Simulation summary

According to r²SCAN, RbZnGaAs2 (I-4m2, #119) has a magnetic moment of 0.00 μB per formula unit.
According to r²SCAN, FeNbSe4 (P-6m2) (remark: another spin order may be lower) has a total magnetic moment per formula unit of 2.68 μB.